Calculated properties

r²SCAN run on TiTaW2 (space group P4/mmm) finished: minimum optical phonon frequency ω_min at the Γ point (imaginary modes negative) = 114.5 1/cm, ρph(300 K) in the ab plane = 14.25 μΩ cm, e-ph resistivity at 300 K (I ∥ c) = 13.28 μΩ cm, λep = 0.795, electron mean free path at 300 K = 4.078 nm